First-principles data

crystal & space group & method & result \\
\hline
GeO2 & Ibam & r²SCAN & unit cell volume (Z = 12) 526.4 Å³; volume per atom 14.62 Å³ \\
AlB3N4 & Pmm2 & rev-vdW-DF2 & unit cell volume 79.72 Å³; number of formula units Z 1 \\
ordered In0.5Ga0.5P0.5As0.5 & Pmm2 & PW91 & unit cell volume 100.1 Å³; number of atoms in the cell 4; volume per atom 25.02 Å³ \\
cubic dysprosium oxide & - & GGA-PBE & unit cell volume 1215 Å³; number of atoms in the cell 80; volume per atom 15.19 Å³ \\
Sn2Si3GeN8 & Pm & PET-MAD-S 1.6 (machine-learned potential) & unit cell volume (14 atoms) 174.7 Å³ \\
MgCdSSe & Pmm2 & vdW-DF3-opt1 & unit cell volume 101.0 Å³; number of formula units Z 1 \\
PdNi6CuIn4 & Pmm2 & r²SCAN & unit cell volume 190.7 Å³; number of atoms in the cell 12 \\
CrThN2 & P4/mmm & r²SCAN & unit cell volume 52.64 Å³; number of formula units Z 1; volume per atom 13.16 Å³ \\
InGaAsSb & Pmm2 & r²SCAN & unit cell volume 114.8 Å³; number of formula units Z 1 \\
InGa4AlN3As3 & P3 & GGA-PBEsol & unit cell volume 205.0 Å³; number of formula units Z 1 \\
K4CdAs2 & R-3m & r²SCAN & unit cell volume (hexagonal axes, 21 atoms) 807.2 Å³; volume per atom 38.44 Å³ \\
CaRhIn4 & Pmma & r²SCAN & unit cell volume 276.4 Å³; number of formula units Z 2 \\
ZrMo2Se4Te2 & Cm & rVV10 & unit cell volume 439.9 Å³; number of formula units Z 2; volume per atom 24.44 Å³ \\
Mg2ScTiRh2Pt2 & P-42m & HSE & unit cell volume (Z = 2) 246.7 Å³; volume per atom 15.42 Å³ \\
RuSbS & P21 & GGA-PBEsol & unit cell volume 216.6 Å³; number of atoms in the cell 12; volume per atom 18.05 Å³ \\
EuCdGeSe4 & Ama2 & HSE & unit cell volume 787.6 Å³; number of formula units Z 4; volume per atom 28.13 Å³ \\
Nd5Ga3 & I4/mcm & r²SCAN & unit cell volume 905.3 Å³; number of formula units Z 4 \\
ScLuAl2O6 & I-42m & GGA-PBEsol & unit cell volume 191.4 Å³; number of formula units Z 2 \\
AlB4Sb5 & R3m & PET-MAD-S 1.6 (machine-learned potential) & unit cell volume (hexagonal axes) 600.2 Å³; number of formula units Z 3 \\
CaPb2S3 & P-3m1 & HISS & unit cell volume (6 atoms) 152.3 Å³ \\
Y2WSiO8 & I-4 & HSE & unit cell volume 277.7 Å³; number of atoms in the cell 24; volume per atom 11.57 Å³ \\
YTlTe2 & R-3m & WC & unit cell volume (hexagonal axes) 399.9 Å³; number of formula units Z 3 \\
LuB3 & Pmc2_1 & r²SCAN & unit cell volume (Z = 8) 332.2 Å³ \\
Na2ThSb2 & P-3m1 & DFT-LDA & unit cell volume (5 atoms) 149.9 Å³ \\